Crystal, Symmetry, Theory, Elastic stiffness constant C11 [GPa], Elastic stiffness constant C12 [GPa], Elastic stiffness constant C44 [GPa]
cubic In₇Br₉, "Pa3̄, cubic", r2SCAN+rVV10, 32.9, 10.7, 8.3
rocksalt lutetium monoselenide, "Fm3̄m, cubic", r2SCAN, 230, 24.8, 10.9